{"formula": "Bi₂GeSe₄", "sg": "R3̄m, no. 166", "xc": "HSE06 + SOC", "intrinsic σ/τ along the a axis at 300 K [×10¹⁸ per Ω m s]": 0.0015, "intrinsic σ/τ along the a axis at 600 K [×10¹⁸ per Ω m s]": 0.12, "intrinsic σ/τ along the a axis at 900 K [×10¹⁸ per Ω m s]": 0.77, "conductivity-to-relaxation-time ratio (undoped, c direction, 300 K) [×10¹⁸ per Ω m s]": 0.00039, "conductivity-to-relaxation-time ratio (undoped, c direction, 600 K) [×10¹⁸ per Ω m s]": 0.035, "conductivity-to-relaxation-time ratio (undoped, c direction, 900 K) [×10¹⁸ per Ω m s]": 0.25}
{"formula": "LuHCl", "sg": "R3̄m, no. 166", "xc": "HSE06 + SOC", "intrinsic σ/τ along the a axis at 300 K [×10¹⁸ per Ω m s]": 77, "intrinsic σ/τ along the a axis at 600 K [×10¹⁸ per Ω m s]": 79, "intrinsic σ/τ along the a axis at 900 K [×10¹⁸ per Ω m s]": 82, "conductivity-to-relaxation-time ratio (undoped, c direction, 300 K) [×10¹⁸ per Ω m s]": 3.3, "conductivity-to-relaxation-time ratio (undoped, c direction, 600 K) [×10¹⁸ per Ω m s]": 2.5, "conductivity-to-relaxation-time ratio (undoped, c direction, 900 K) [×10¹⁸ per Ω m s]": 2.0}
{"formula": "CoAsS", "sg": "P213", "xc": "HSE06 + SOC", "σ/τ at zero doping and T = 900 K [×10¹⁸ per Ω m s]": 0.00068}
{"formula": "BaCu₂GeSeS₃", "sg": "P1, no. 1", "xc": "HSE06 + SOC", "σ/τ at zero doping and T = 900 K [×10¹⁸ per Ω m s]": 0.00018}
{"formula": "ordered Hg₀.₅Cd₀.₅S", "sg": "Pna2₁, no. 33", "xc": "HSE06 + SOC", "σ/τ at zero doping and T = 900 K [×10¹⁸ per Ω m s]": 0.0018}
{"formula": "defect chalcopyrite HgGa₂Se₄", "xc": "HSE06 + SOC", "intrinsic σ/τ along the a axis at 900 K [×10¹⁸ per Ω m s]": 8.1e-05, "conductivity-to-relaxation-time ratio (undoped, c direction, 900 K) [×10¹⁸ per Ω m s]": 5.2e-05}
{"formula": "Zr₂InC MAX phase", "sg": "P6₃/mmc, no. 194", "xc": "r²SCAN + SOC", "remark": "The undoped crystal's own electrons and holes change the coefficient by 10 μV/K or more up to 10²¹ per cm³ at 300 K, up to 10²¹ at 600 K and up to 10²¹ at 900 K, and the second set's often at heavier doping and lower temperature too. Those values hang on the overlap, and on giving electrons and holes the same relaxation time. r2SCAN can close a real gap. HSE06 gives these bands no gap", "intrinsic σ/τ along the a axis at 300 K [×10¹⁸ per Ω m s]": 410, "intrinsic σ/τ along the a axis at 600 K [×10¹⁸ per Ω m s]": 410, "intrinsic σ/τ along the a axis at 900 K [×10¹⁸ per Ω m s]": 410, "conductivity-to-relaxation-time ratio (undoped, c direction, 300 K) [×10¹⁸ per Ω m s]": 61, "conductivity-to-relaxation-time ratio (undoped, c direction, 600 K) [×10¹⁸ per Ω m s]": 63, "conductivity-to-relaxation-time ratio (undoped, c direction, 900 K) [×10¹⁸ per Ω m s]": 67}
{"formula": "AgIrS₂", "sg": "P2₁/m, no. 11", "xc": "HSE06 + SOC", "σ/τ at zero doping and T = 900 K [×10¹⁸ per Ω m s]": 0.00028}
{"formula": "AuSb₂S₂", "sg": "P2₁/m, no. 11", "xc": "r²SCAN + SOC", "remark": "The undoped crystal's own electrons and holes change the coefficient by 10 μV/K or more up to 10²¹ per cm³ at 300 K, up to 10²¹ at 600 K and up to 10²¹ at 900 K, and the second set's often at heavier doping and lower temperature too. Those values hang on the overlap, and on giving electrons and holes the same relaxation time. r2SCAN can close a real gap. HSE06 gives these bands no gap", "σ/τ at zero doping and T = 300 K [×10¹⁸ per Ω m s]": 120, "σ/τ at zero doping and T = 600 K [×10¹⁸ per Ω m s]": 120, "σ/τ at zero doping and T = 900 K [×10¹⁸ per Ω m s]": 120}
{"formula": "CuSnSbSe3", "sg": "P21/m", "xc": "HSE06 + SOC", "relaxation-time-normalized electrical conductivity of the undoped crystal along its most conductive axis at 300 K [×10¹⁸ per Ω m s]": 1.9e-05, "relaxation-time-normalized electrical conductivity of the undoped crystal along its most conductive axis at 600 K [×10¹⁸ per Ω m s]": 0.034, "relaxation-time-normalized electrical conductivity of the undoped crystal along its most conductive axis at 900 K [×10¹⁸ per Ω m s]": 0.54, "undoped σ/τ along the second-best conducting axis at 300 K [×10¹⁸ per Ω m s]": 1.7e-05, "undoped σ/τ along the second-best conducting axis at 600 K [×10¹⁸ per Ω m s]": 0.031, "undoped σ/τ along the second-best conducting axis at 900 K [×10¹⁸ per Ω m s]": 0.44}
{"formula": "LaInTe₂", "sg": "Amm2, no. 38", "xc": "HSE06 + SOC", "intrinsic σ/τ along the a axis at 300 K [×10¹⁸ per Ω m s]": 0.0023, "intrinsic σ/τ along the a axis at 600 K [×10¹⁸ per Ω m s]": 0.30, "intrinsic σ/τ along the a axis at 900 K [×10¹⁸ per Ω m s]": 1.8, "intrinsic electrical conductivity in the b direction divided by the relaxation time at 300 K [×10¹⁸ per Ω m s]": 0.00087, "intrinsic electrical conductivity in the b direction divided by the relaxation time at 600 K [×10¹⁸ per Ω m s]": 0.14, "intrinsic electrical conductivity in the b direction divided by the relaxation time at 900 K [×10¹⁸ per Ω m s]": 1.1}
{"formula": "WAlB MAB phase", "xc": "HSE06 + SOC", "conductivity-to-relaxation-time ratio (undoped, c direction, 300 K) [×10¹⁸ per Ω m s]": 210, "conductivity-to-relaxation-time ratio (undoped, c direction, 600 K) [×10¹⁸ per Ω m s]": 210, "conductivity-to-relaxation-time ratio (undoped, c direction, 900 K) [×10¹⁸ per Ω m s]": 210}
{"formula": "Zr₂NiRuSb₂", "sg": "I4̄2d, no. 122", "xc": "r²SCAN + SOC", "remark": "The undoped crystal's own electrons and holes change the coefficient by 10 μV/K or more up to 10¹⁸ per cm³ at 600 K and up to 10¹⁹ at 900 K, and the second set's often at heavier doping and lower temperature too. Those values, of which some even have their sign reversed, hang on the gap, and on giving electrons and holes the same relaxation time. HSE06 gives these bands a gap of 0.83 eV", "σ/τ at zero doping and T = 300 K [×10¹⁸ per Ω m s]": 8.1e-06, "σ/τ at zero doping and T = 600 K [×10¹⁸ per Ω m s]": 0.012, "σ/τ at zero doping and T = 900 K [×10¹⁸ per Ω m s]": 0.20}
{"formula": "TaO₂", "sg": "I4₁/a, no. 88", "xc": "HSE06 + SOC", "intrinsic σ/τ along the a axis at 600 K [×10¹⁸ per Ω m s]": 0.00048, "intrinsic σ/τ along the a axis at 900 K [×10¹⁸ per Ω m s]": 0.027, "conductivity-to-relaxation-time ratio (undoped, c direction, 600 K) [×10¹⁸ per Ω m s]": 0.00038, "conductivity-to-relaxation-time ratio (undoped, c direction, 900 K) [×10¹⁸ per Ω m s]": 0.020}
{"formula": "CuPtGaO₄", "sg": "Imma, no. 74", "xc": "r²SCAN + SOC", "remark": "The undoped crystal's own electrons and holes change the coefficient by 10 μV/K or more up to 10¹⁹ per cm³ at 600 K and up to 10²⁰ at 900 K, and the second set's often at heavier doping and lower temperature too. Those values, of which some even have their sign reversed, hang on the gap, and on giving electrons and holes the same relaxation time. r2SCAN usually makes a gap too narrow. HSE06 gives these bands a gap of 1.43 eV; The holes are so heavy that they may hop rather than move in bands, which the calculation assumes", "σ/τ at zero doping and T = 300 K [×10¹⁸ per Ω m s]": 0.00031, "σ/τ at zero doping and T = 600 K [×10¹⁸ per Ω m s]": 0.10, "σ/τ at zero doping and T = 900 K [×10¹⁸ per Ω m s]": 0.92}
{"formula": "BaNi₂P₄", "sg": "Immm, no. 71", "xc": "r²SCAN + SOC", "remark": "The undoped crystal's own electrons and holes change the coefficient by 10 μV/K or more up to 10²¹ per cm³ at 300 K, up to 10²¹ at 600 K and up to 10²¹ at 900 K, and the second set's often at heavier doping and lower temperature too. Those values hang on the overlap, and on giving electrons and holes the same relaxation time. r2SCAN can close a real gap. HSE06 gives these bands no gap", "σ/τ at zero doping and T = 300 K [×10¹⁸ per Ω m s]": 250, "σ/τ at zero doping and T = 600 K [×10¹⁸ per Ω m s]": 250, "σ/τ at zero doping and T = 900 K [×10¹⁸ per Ω m s]": 250}
{"formula": "HgBeTe₂", "sg": "I4̄2d, no. 122", "xc": "HSE06 + SOC", "σ/τ at zero doping and T = 900 K [×10¹⁸ per Ω m s]": 0.00035}
{"formula": "Sr2CaBi2", "sg": "P-3m1", "xc": "HSE06 + SOC", "σ/τ at zero doping and T = 300 K [×10¹⁸ per Ω m s]": 0.0015, "σ/τ at zero doping and T = 600 K [×10¹⁸ per Ω m s]": 0.097, "σ/τ at zero doping and T = 900 K [×10¹⁸ per Ω m s]": 0.49}
{"formula": "Ba₂Ca₂BiAsO", "sg": "I4mm, no. 107", "xc": "r²SCAN + SOC", "remark": "The undoped crystal's own electrons and holes change the coefficient by 10 μV/K or more up to 10¹⁹ per cm³ at 600 K and up to 10¹⁹ at 900 K, and the second set's often at heavier doping and lower temperature too. Those values hang on the gap, and on giving electrons and holes the same relaxation time. r2SCAN usually makes a gap too narrow. HSE06 gives these bands a gap of 0.39 eV", "intrinsic σ/τ along the a axis at 300 K [×10¹⁸ per Ω m s]": 0.017, "intrinsic σ/τ along the a axis at 600 K [×10¹⁸ per Ω m s]": 0.44, "intrinsic σ/τ along the a axis at 900 K [×10¹⁸ per Ω m s]": 1.6, "conductivity-to-relaxation-time ratio (undoped, c direction, 300 K) [×10¹⁸ per Ω m s]": 0.0012, "conductivity-to-relaxation-time ratio (undoped, c direction, 600 K) [×10¹⁸ per Ω m s]": 0.029, "conductivity-to-relaxation-time ratio (undoped, c direction, 900 K) [×10¹⁸ per Ω m s]": 0.090}
{"formula": "cinnabar-type HgTe", "xc": "r²SCAN + SOC", "remark": "The undoped crystal's own electrons and holes change the coefficient by 10 μV/K or more up to 10¹⁸ per cm³ at 600 K and up to 10¹⁹ at 900 K, and the second set's often at heavier doping and lower temperature too. Those values, of which some even have their sign reversed, hang on the gap, and on giving electrons and holes the same relaxation time. r2SCAN usually makes a gap too narrow. HSE06 gives these bands a gap of 0.89 eV", "σ/τ at zero doping and T = 600 K [×10¹⁸ per Ω m s]": 0.014, "σ/τ at zero doping and T = 900 K [×10¹⁸ per Ω m s]": 0.22}
{"formula": "Sr2Ca3Sb4", "sg": "P21/c", "xc": "HSE06 + SOC", "σ/τ at zero doping and T = 300 K [×10¹⁸ per Ω m s]": 0.00037, "σ/τ at zero doping and T = 600 K [×10¹⁸ per Ω m s]": 0.13, "σ/τ at zero doping and T = 900 K [×10¹⁸ per Ω m s]": 1.1}
{"formula": "SmCuP₂", "sg": "I4/mmm, no. 139", "xc": "r²SCAN + SOC", "remark": "The undoped crystal's own electrons and holes change the coefficient by 10 μV/K or more up to 10²¹ per cm³ at 300 K, up to 10²¹ at 600 K and up to 10²¹ at 900 K, and the second set's often at heavier doping and lower temperature too. Those values, of which some even have their sign reversed, hang on the overlap, and on giving electrons and holes the same relaxation time. r2SCAN can close a real gap. In the DFT code and without spin-orbit coupling, HSE06 gives these bands no gap", "σ/τ at zero doping and T = 300 K [×10¹⁸ per Ω m s]": 520, "σ/τ at zero doping and T = 600 K [×10¹⁸ per Ω m s]": 510, "σ/τ at zero doping and T = 900 K [×10¹⁸ per Ω m s]": 490}
{"formula": "Sr₃Zn₂P₄", "sg": "C2/m, no. 12", "xc": "HSE06 + SOC", "σ/τ at zero doping and T = 300 K [×10¹⁸ per Ω m s]": 0.015, "σ/τ at zero doping and T = 600 K [×10¹⁸ per Ω m s]": 0.49, "σ/τ at zero doping and T = 900 K [×10¹⁸ per Ω m s]": 1.9}
{"formula": "Ge₂Sb₂S₅", "sg": "P3̄m1, no. 164", "xc": "HSE06 + SOC", "σ/τ at zero doping and T = 300 K [×10¹⁸ per Ω m s]": 1.7, "σ/τ at zero doping and T = 600 K [×10¹⁸ per Ω m s]": 6.0, "σ/τ at zero doping and T = 900 K [×10¹⁸ per Ω m s]": 10}